Compound  Space group  Case  Functional  Remark  Result
Ba2GaMg  R3m  -  r2SCAN+rVV10  -  g(EF) 0.63 per eV per atom
Br6CoMnRb2  P-1  -  HSE06  -  maximum absolute local magnetic moment on Mn (atomic-sphere integration) 4.51 μB; maximum absolute local magnetic moment on Co (atomic-sphere integration) 2.65 μB
Ba4I2SnTe  P2/m  -  r2SCAN+rVV10  -  principal EFG component Vzz at the Sn site 3.80 ×10²¹ V/m²; tin electric field gradient (EFG) asymmetry parameter 0.17; principal EFG component Vzz at the Te site -4.68 ×10²¹ V/m²; tellurium electric field gradient (EFG) asymmetry parameter 0.86
B4ScTi  P6/mmm  -  r2SCAN  -  shear modulus 240 GPa; modulus of elasticity in tension 530 GPa; Poisson ratio (ν) 0.11; density 4.07 g/cm^3; modulus of hydrostatic compression 223 GPa; universal anisotropy factor AU 0.12
O7Ru2W  P2_1  -  r2SCAN+rVV10  -  ΔHf -1.64 eV atom⁻¹
HS2V  R3m  -  r2SCAN+D3(BJ)  -  conduction-band effective mass 0.96 mₑ
Ga5Pd2Sc4  P2/m  -  r2SCAN  -  average Bader volume of Sc 11.5 Å³; average Bader volume of Pd 21.7 Å³; average Bader volume of Ga 22.0 Å³
AlN2Y3  P6_3/mmc  -  r2SCAN  -  shear modulus 74 GPa; modulus of elasticity in tension 181 GPa
LuO3Y  C2  (21-1) slab, outermost layer 3 O, subsurface 6 O, from the bulk band edges  r2SCAN  -  surface ionization potential 6.05 eV
CsMg4PAs2  P4/mmm  at 1.5 GPa  LDA  without LO-TO splitting  ω_max(Γ) 331 cm^-1
InPtTa6  Pm-3  -  r2SCAN  -  shear modulus 87.8 GPa; modulus of elasticity in tension 231 GPa; Poisson ratio (ν) 0.32; density 16.2 g/cm^3; modulus of hydrostatic compression 209 GPa; universal anisotropy factor AU 0.53
ZnS0.875Se0.125/Zn0.75Cd0.25S0.9375Te0.0625 heterojunction (substrate: ZnS0.875Se0.125(001))  -  -  HSE06 with spin–orbit coupling  -  conduction-band edge of Zn0.75Cd0.25S0.9375Te0.0625 above that of ZnS0.875Se0.125 -0.386 eV; valence-band edge of ZnS0.875Se0.125 above that of Zn0.75Cd0.25S0.9375Te0.0625 -0.357 eV; calculated bandgap of ZnS0.875Se0.125 3.178 eV; calculated bandgap of Zn0.75Cd0.25S0.9375Te0.0625 2.434 eV